Computed values

Compound	Space group	Method	Result
rhombohedral europium gold aluminum germanide EuAu₃AlGe₆	R-3c	PBE+U	unit-cell volume (hexagonal axes, 66 atoms) 1354 Å³
Cs2CdBr4	Pnma	r2SCAN meta-GGA	unit-cell volume 1170 Å³; number of formula units Z 4